| formula | symmetry | method | result |
|---|---|---|---|
| sodium barium orthovanadate | P-1 | r2SCAN+U | cell volume 433.7 Å³; number of formula units Z 4; volume per atom 15.49 Å³ |
| C2H5F6N2Sb | P2_1/c | LDA | cell volume 640.6 Å³; number of atoms in the cell 64; volume per atom 10.01 Å³ |
| Ag2Sr2Ba | Cmmm | r2SCAN | cell volume 385.7 Å³; number of formula units Z 2; volume per atom 38.57 Å³ |
| Ga16Pd7Hf6 | Fm-3m | r2SCAN | cell volume 1884 Å³; number of atoms in the cell 116 |
| Ru2SrBGe2 | P4/mmm | PET-OMAD-S (machine-learned potential) | cell volume (Z = 1) 96.97 Å³ |
| Na5YbTaP4 | Cc | r2SCAN | cell volume (44 atoms) 1044 Å³ |
| CoScRbF6 | Imma | PBE+U | cell volume (Z = 4) 622.4 Å³ |
| Pd4Nb5P4 | I4/m | r2SCAN | cell volume 390.5 Å³; number of formula units Z 2 |
| NbSc2CaO6 | R32 | PBE | cell volume (hexagonal axes, 30 atoms) 381.8 Å³; volume per atom 12.73 Å³ |
| Ca4PoTe3 | Pm-3m | LDA | cell volume (8 atoms) 246.2 Å³ |
| Lu2Mn2O7 | Fd-3m | r2SCAN+U | cell volume (Z = 8) 944.2 Å³ |
| Zn2CdBeSe4 | Cm | PET-MAD-S 1.6 (machine-learned potential) | cell volume 362.4 Å³; number of formula units Z 2; volume per atom 22.65 Å³ |
| orthorhombic silicon diselenide | - | r2SCAN-L | cell volume (12 atoms) 361.9 Å³ |
| AcLi3As2 | C2/m | r2SCAN | cell volume (Z = 2) 246.5 Å³; volume per atom 20.54 Å³ |
| WCuS2Se2 | P-3m1 | r2SCAN+rVV10 | cell volume (6 atoms) 110.8 Å³ |
| HfSi3O8 | C2/m | PBEsol | cell volume 214.0 Å³; number of formula units Z 2 |